KNi2TeSe (Cmcm); PBEsol+DMFT; electronic heat capacity coefficient γ 15.725 mJ/(mol K²)